La2IrPd3Si4 (P-4m2, #115) by r²SCAN -> unit cell volume (Z = 1) 181.2 Å³